Calculations on Hf2IrPd (Fm-3m, cubic) with DFT (r2SCAN) yield a ħω_p (intraband, unscreened) of 5.37 eV, a lowest volume plasmon energy Ep of 12.52 eV, a −Re(ε)/Im(ε) at a wavelength of 633 nm of 0.99, a solar-weighted absorptance of an optically thick sample of 38 %, a daylight transmission at 10 nm thickness of 53 % and an interband ε2 averaged over 800–2500 nm of 37.
Calculations on Ti5TaRu4 (P4/mmm) with DFT (r2SCAN) yield a ħω_p (intraband, unscreened) of 4.14 eV, a minimum unscreened plasma energy over polarizations of 3.01 eV, a lowest volume plasmon energy Ep of 11.09 eV, a solar-weighted absorptance of an optically thick sample of 42 %, a daylight transmission at 10 nm thickness of 12 % and a spectral width of the hyperbolic regime of 0.00 eV.
Calculations on SrRhZn3 (C2/m, monoclinic) with DFT (r2SCAN) yield a ħω_p (intraband, unscreened) of 4.02 eV, a minimum unscreened plasma energy over polarizations of 2.18 eV, a lowest volume plasmon energy Ep of 11.09 eV, a −Re(ε)/Im(ε) at a wavelength of 633 nm of 0.56, a solar-weighted absorptance of an optically thick sample of 36 % and a daylight transmission at 10 nm thickness of 37 %.
Calculations on NiCuAuZn (Pmmm, orthorhombic) with DFT (r2SCAN) yield a ħω_p (intraband, unscreened) of 5.46 eV, a minimum unscreened plasma energy over polarizations of 4.13 eV, a −Re(ε)/Im(ε) at a wavelength of 633 nm of 0.22, a solar-weighted absorptance of an optically thick sample of 34 %, a daylight transmission at 10 nm thickness of 19 % and a spectral width of the hyperbolic regime of 0.00 eV.
With DFT (r2SCAN), we obtain for Y4HfN5 (I4) a ħω_p (intraband, unscreened) of 4.04 eV, a minimum unscreened plasma energy over polarizations of 3.91 eV, a lowest volume plasmon energy Ep of 1.67 eV, an extent of the optically clear region above the plasmon energy of 0.87 eV, a solar-weighted absorptance of an optically thick sample of 56 % and a daylight transmission at 10 nm thickness of 92 %.
Calculations on ordered Ti2In0.5Ga2.5 (P4/m, tetragonal) with DFT (r2SCAN) yield a ħω_p (intraband, unscreened) of 3.31 eV, a minimum unscreened plasma energy over polarizations of 2.77 eV, a lowest volume plasmon energy Ep of 15.44 eV, a solar-weighted absorptance of an optically thick sample of 46 %, a daylight transmission at 10 nm thickness of 23 % and a spectral width of the hyperbolic regime of 0.00 eV.
Calculations on YAu2Sn2 (P21/m) with DFT (r2SCAN) yield a ħω_p (intraband, unscreened) of 3.72 eV, a minimum unscreened plasma energy over polarizations of 2.42 eV, a lowest volume plasmon energy Ep of 12.62 eV, a −Re(ε)/Im(ε) at a wavelength of 633 nm of 0.18, a solar-weighted absorptance of an optically thick sample of 37 % and a daylight transmission at 10 nm thickness of 20 %.
With DFT (r2SCAN), we obtain for ZrW4Mo5 (P4/mmm, tetragonal) a ħω_p (intraband, unscreened) of 5.36 eV, a minimum unscreened plasma energy over polarizations of 4.33 eV, a lowest volume plasmon energy Ep of 15.21 eV, a −Re(ε)/Im(ε) at a wavelength of 633 nm of 0.20, a solar-weighted absorptance of an optically thick sample of 35 % and a daylight transmission at 10 nm thickness of 18 %.
Calculations on TiTa (P4/nmm, tetragonal) with DFT (r2SCAN) yield a ħω_p (intraband, unscreened) of 4.98 eV, a lowest volume plasmon energy Ep of 9.81 eV, a −Re(ε)/Im(ε) at a wavelength of 633 nm of 0.47, a solar-weighted absorptance of an optically thick sample of 37 %, a daylight transmission at 10 nm thickness of 38 % and an interband ε2 averaged over 800–2500 nm of 45.
With DFT (r2SCAN), we obtain for SrRhGeSi2 (I4mm, tetragonal) a ħω_p (intraband, unscreened) of 4.15 eV, a minimum unscreened plasma energy over polarizations of 4.04 eV, a lowest volume plasmon energy Ep of 15.85 eV, a −Re(ε)/Im(ε) at a wavelength of 633 nm of 0.65, a solar-weighted absorptance of an optically thick sample of 38 % and a daylight transmission at 10 nm thickness of 38 %.
Calculations on Y5ScIn6 (Immm, orthorhombic) with DFT (r2SCAN) yield a ħω_p (intraband, unscreened) of 3.52 eV, a minimum unscreened plasma energy over polarizations of 3.43 eV, a lowest volume plasmon energy Ep of 12.52 eV, a −Re(ε)/Im(ε) at a wavelength of 633 nm of 0.10, a solar-weighted absorptance of an optically thick sample of 40 % and a daylight transmission at 10 nm thickness of 19 %.
Calculations on Ba3Ru2O7 (I4/mmm) with DFT (r2SCAN) yield a ħω_p (intraband, unscreened) of 2.73 eV, a minimum unscreened plasma energy over polarizations of 0.18 eV, a lowest volume plasmon energy Ep of 1.42 eV, an extent of the optically clear region above the plasmon energy of 0.85 eV, a solar-weighted absorptance of an optically thick sample of 67 % and a daylight transmission at 10 nm thickness of 86 %.